Computed values

## Ce2Hg3Mg14 (R-3m)
PBE results
magnetic moment: 0.00 μB/formula unit

## Li2ZnSiO4 (lithium zinc orthosilicate) (I-4)
r2SCAN+U results
total spin moment: 0.00 μB/formula unit